AlBPSb [P3m1] (under uniaxial strain of +2.4% in the [0001] direction) was studied in GGA-PBEsol, where its lattice constant a equals 3.737 Å, its lattice constant c equals 6.486 Å, its density equals 4.034 g/cm³, its mean distance to the nearest neighbour equals 2.167 Å, its shortest distance from B to its first shell of neighbours equals 2.007 Å and its longest distance from B to its first shell of neighbours equals 2.007 Å.

Within r²SCAN, RbAgF2 [I4/mcm] is found to have a density of 5.11 g/cm³ and a cohesive energy of 3.35 eV/atom.

B2 TiRu [Pm-3m] was studied in r²SCAN, for the best-conducting or the mean polarisation (remark: above a zero of ε1 at 0.80 eV that is too damped to count), where its energy of the lowest plasmon for the best-conducting or the mean polarisation equals 10.93 eV.

Within r²SCAN, Ca4SbPO [I4mm] is found to have a volume of 23.9 Å³ per atom.

Within r²SCAN, from the optical spectrum, NbInTe2 [P-6m2] is found to have a plasma energy of the free electrons of 2.87 eV.

ZrBaO2F2 [R3m] was studied in HSE06@PBE, where its calculated band gap equals 6.10 eV.

SnLiF3 [R3m] was studied in r²SCAN, where its density equals 4.53 g/cm³, its energy above competing phases equals 14 meV/atom and its cohesive energy equals 4.19 eV/atom.

Sr2HfTiO6 [I4/m] was studied in GGA-PBEsol, where its static permittivity equals 57.7. Experimentally, SrHf0.5Ti0.5O3 (alloy) has a static permittivity of 62.8 (epitaxial film, grown at 750 °C).

Within r²SCAN+rVV10, SiSbH [Cmc21] is found to have an energy of formation of 0.10 eV per atom.

FeCaSrF6 [Imm2] was studied in r²SCAN, where its density equals 4.11 g/cm³, its energy above competing phases equals 82 meV/atom and its cohesive energy equals 5.07 eV/atom.

Within the RPA on the volume (on PBEsol's orbitals), ZrBa2GeO6 [Fm-3m] is found to have a volume by the RPA of 13.18 Å³ per atom.

LiScC2N4 [R-3m] was studied in r²SCAN+D4, where its volume equals 11.4 Å³ per atom.

GaTl3F6 [P21/c] was studied in HSE, where its calculated band gap equals 4.75 eV.

Within GFN1-xTB (tight binding), beta-tin [I41/amd] ((001)-plane biaxial strain: +3%) is found to have a lowest optical phonon at the zone centre (negative if imaginary) of -53.76 cm⁻¹.

Within TPSS, a two-dimensional crystal of molybdenum trioxide is found to have an ionization potential of 8.56 eV.

the hafnium silicate (1 1 0) surface [F-43m] (11.7 Å thick film) was studied in HSE, where its calculated band gap equals 1.89 eV. Experimentally, bulk HfSiO4 (amorphous) has a band gap of 6.0 eV.

Within r²SCAN, Cr2NaK3O8 [P-3m1] is found to have a net moment of 0.00 μB per atom.

Within GGA-PBEsol, bcc potassium is found to have a density of states within about 0.4 eV of the Fermi level of 0.758 states/eV per atom, a shear modulus (Hill average) of 1.31 GPa, a Young's modulus (Hill average) of 3.52 GPa, an elastic constant C11 of 4.22 GPa, an elastic constant C12 of 3.52 GPa and an elastic constant C44 of 2.88 GPa. Experiment gives K (Im-3m) a shear modulus of 1.3 GPa (bcc), a Young's modulus of 3.6 GPa (bcc), a C11 of 3.69 GPa (single crystal, 298 K), a C12 of 3.14 GPa (A2, single crystal, 298 K, adiabatic) and a C44 of 1.88 GPa (bcc, single crystal, 295 K, adiabatic).

Sn3Pt3Nb2 [R3m] was studied in r²SCAN, where its net moment equals 0.00 μB per atom.

Within PBE+D3(BJ), a sheet of 3R-MoS2 [R3m] (3 layers) is found to have a cleavage energy of 0.55 J/m².

FeMgB4 [P6/mmm] was studied in SevenNet-l3i5 (machine-learned potential), where its shear modulus (Hill average) equals 74.57 GPa, its Young's modulus (Hill average) equals 202.5 GPa, its elastic constant C11 equals 402.9 GPa, its elastic constant C12 equals 140.0 GPa, its elastic constant C13 equals 166.7 GPa and its elastic constant C33 equals 381.9 GPa.

SrCs2F4 [Pbam] was studied in r²SCAN, where its net moment equals 0.00 μB per atom.

Ba2Ti2Fe2As4O [I4/mmm] was studied in r²SCAN, where its energy of formation equals -1.29 eV per atom.

Within HSE, Al2LiNaS4 [P3m1] (periodic 1/1 multilayer) is found to have a calculated band gap of 1.28 eV.